PET-OMat-S (machine-learned potential) predicts that monoclinic AlGa3Sb2As2 in No. 6 has an energy of formation of -0.23 eV/atom. SCAN+rVV10 gives PbPo in F-43m an energy of formation of 0.05 eV/atom. HSE gives monoclinic GaLiO2 in No. 8 an energy of formation of -2.09 eV/atom. SevenNet-l3i5 (machine-learned potential) gives Cu2CrI6 in R3 (remark: doubtful: it includes the strain energy of another functional's geometry) an energy of formation of -0.35 eV/atom. r²SCAN predicts that hexagonal Sn2Pd6S in No. 189 has an energy of formation of -0.41 eV/atom. r²SCAN gives orthorhombic Ti7As2S2 in No. 44 an energy of formation of -1.07 eV/atom. r²SCAN predicts that tetragonal In8Na in No. 139 has an energy of formation of -0.07 eV/atom. r²SCAN+rVV10 predicts that ZnIBr in Ima2 has an energy of formation of -0.81 eV/atom. r²SCAN+U predicts that monoclinic Sc3CuO5 in No. 15 has an energy of formation of -3.29 eV/atom. SevenNet-0 (machine-learned potential) gives trigonal Ta3NaRb2O9 in No. 164 an energy of formation of -2.62 eV/atom. r²SCAN+rVV10 gives rhombohedral AuFrH2 in No. 166 an energy of formation of -0.26 eV/atom. LDA predicts that orthorhombic IrNbZr2 in No. 40 has an energy of formation of -0.45 eV/atom.